DFT results

Formula  Space group  Theory  Volume [Å³ per atom]
La2Rh3IrSn4  P-4m2  r2SCAN  21.8